| Crystal | Space group | Theory | Real permittivity ε′ at 633 nm | Imaginary permittivity ε″ at 633 nm |
|---|---|---|---|---|
| ScPd₄Au₄ | I4/mmm | r2SCAN meta-GGA | -4.7 | 18 |
| Sc₄Ni₂ZnGa | R3̄m | r2SCAN meta-GGA | 4.7 | 8.8 |